First-principles data

ordered Ga0.5Al0.5SiAs [P6_3mc] / HSE06 with spin-orbit coupling where it matters, over all directions / effective mass of electrons 0.36 m_e
BaZr(AsO4)2 [P-3] / r2SCAN / effective mass of electrons 1.80 m_e
Li2BiSbTe4 [P2/m] / r2SCAN+rVV10 / effective mass of electrons 0.25 m_e
Cs2Al2O3F2 [C2/m] / r2SCAN / effective mass of electrons 0.43 m_e
KAuF6 (potassium hexafluoroaurate(V)) [R-3] / LDA (remark: doubtful) / effective mass of electrons 5.56 m_e
KMnAuS2 [Cmme] / r2SCAN+rVV10 / effective mass of electrons 0.59 m_e
Pb5S2I6 [C2/m], two-dimensional crystal, 1 layer / rVV10 / effective mass of electrons 0.31 m_e
C20H18B2N2O12 [P-1] / r2SCAN+rVV10 / effective mass of electrons 7.10 m_e
Ho(CH3ON)2(HCO2)3 [C2] / r2SCAN / effective mass of electrons 8.10 m_e
C24H16CoN10Se2 [P-1] / r2SCAN+rVV10 / effective mass of electrons 9.40 m_e
CsLuCl2Br2 [R3m], at 0.5 GPa / r2SCAN+rVV10 (remark: doubtful) / effective mass of electrons 1.69 m_e
Cu6CrO8 [Pm-3] / r2SCAN+U / effective mass of electrons 1.40 m_e
MgHfO3 [R-3] / PBEsol (remark: doubtful) / effective mass of electrons 2.00 m_e
Cs3Rb3Cl2Br4 [C2] / vdW-DF2 / effective mass of electrons 0.38 m_e
BeCu2Br4 [I-42m] / PBEsol+D3(BJ) / effective mass of electrons 0.26 m_e
MgB4 [Pnma], +3.6% biaxial strain in the (001) plane / MS-PBEl (remark: doubtful: the gap is so narrow that the bands may be inverted) / effective mass of electrons 0.45 m_e